DFT results

Compound  Symmetry  System  Theory  Harmonic heat capacity at 298 K by r2SCAN [J/(mol K)]
tetragonal AsCsSr  P4/nmm  element: Sr  r2SCAN, harmonic, at constant volume  73.5
LiBaBi  P63/mmc  -  r2SCAN, harmonic, at constant volume  70.8
monoclinic HgO3Ti  C2/m  -  r2SCAN+D4, harmonic, at constant volume  97.0
Ta2N3  P-4m2  -  r2SCAN, harmonic, at constant volume  87.5